Simulation summary

C₄H₁₄F₂N₂O₁₀P₂U₂ (P1̄) | r2SCAN+rVV10 | rms displacement at 298 K (U, a) 0.121 Å | rms displacement at 298 K (U, b) 0.092 Å | rms displacement at 298 K (U, c) 0.126 Å | rms displacement at 298 K (C, a) 0.152 Å | rms displacement at 298 K (C, b) 0.149 Å | rms displacement at 298 K (C, c) 0.149 Å
HgRbF₅ (C2/m) | r2SCAN | rms displacement at 298 K (Rb, a) 0.173 Å | rms displacement at 298 K (Rb, b) 0.165 Å | rms displacement at 298 K (Rb, c) 0.167 Å | rms displacement at 298 K (Hg, a) 0.143 Å | rms displacement at 298 K (Hg, b) 0.133 Å | rms displacement at 298 K (Hg, c) 0.139 Å
VNdO₃ (P1̄) | r2SCAN+U | rms displacement at 298 K (Nd, a) 0.069 Å | rms displacement at 298 K (Nd, b) 0.069 Å | rms displacement at 298 K (Nd, c) 0.067 Å | rms displacement at 298 K (V, a) 0.057 Å | rms displacement at 298 K (V, b) 0.057 Å | rms displacement at 298 K (V, c) 0.055 Å
Al₄Sc₂Sr₆O₁₅ (C2) | r2SCAN | rms displacement at 298 K (Sr, a) 0.087 Å | rms displacement at 298 K (Sr, b) 0.093 Å | rms displacement at 298 K (Sr, c) 0.080 Å | rms displacement at 298 K (Sc, a) 0.063 Å | rms displacement at 298 K (Sc, b) 0.061 Å | rms displacement at 298 K (Sc, c) 0.074 Å
Pb₂KBr₅ (I4/mcm) | r2SCAN+rVV10 | rms displacement at 298 K (K, c) 0.175 Å | rms displacement at 298 K (K, perpendicular to c) 0.193 Å | rms displacement at 298 K (Pb, c) 0.176 Å | rms displacement at 298 K (Pb, perpendicular to c) 0.139 Å | rms displacement at 298 K (Br, c) 0.156 Å | rms displacement at 298 K (Br, perpendicular to c) 0.147 Å
Y2SeS2 (Immm) | r2SCAN+rVV10 | rms displacement at 298 K (S, a) 0.091 Å | rms displacement at 298 K (S, b) 0.078 Å | rms displacement at 298 K (S, c) 0.105 Å
sigma-nickel pyrophosphate | r2SCAN+U | rms displacement at 298 K (O, a) 0.090 Å | rms displacement at 298 K (O, b) 0.089 Å | rms displacement at 298 K (O, c) 0.089 Å
MgFeF5 (P21/c) | r2SCAN+U | rms displacement at 298 K (F, a) 0.111 Å | rms displacement at 298 K (F, b) 0.108 Å | rms displacement at 298 K (F, c) 0.127 Å
Cu₃AsSe₃S (Cm) | r2SCAN | rms displacement at 298 K (Cu, a) 0.128 Å | rms displacement at 298 K (Cu, b) 0.125 Å | rms displacement at 298 K (Cu, c) 0.128 Å | rms displacement at 298 K (As, a) 0.096 Å | rms displacement at 298 K (As, b) 0.092 Å | rms displacement at 298 K (As, c) 0.094 Å
Cs3PuO4(OH)2·3H2O (C2/c) | r2SCAN | rms displacement at 298 K (Cs, a) 0.153 Å | rms displacement at 298 K (Cs, b) 0.148 Å | rms displacement at 298 K (Cs, c) 0.153 Å | rms displacement at 298 K (Pu, a) 0.112 Å | rms displacement at 298 K (Pu, b) 0.113 Å | rms displacement at 298 K (Pu, c) 0.107 Å
UO2(OH)2 (Cmce) | r2SCAN+rVV10 | rms displacement at 298 K (U, a) 0.068 Å | rms displacement at 298 K (U, b) 0.080 Å | rms displacement at 298 K (U, c) 0.075 Å | rms displacement at 298 K (O, a) 0.104 Å | rms displacement at 298 K (O, b) 0.096 Å | rms displacement at 298 K (O, c) 0.111 Å
ZrCrO₄ (P2/c) | r2SCAN+U | rms displacement at 298 K (Cr, a) 0.052 Å | rms displacement at 298 K (Cr, b) 0.054 Å | rms displacement at 298 K (Cr, c) 0.064 Å | rms displacement at 298 K (Zr, a) 0.062 Å | rms displacement at 298 K (Zr, b) 0.056 Å | rms displacement at 298 K (Zr, c) 0.058 Å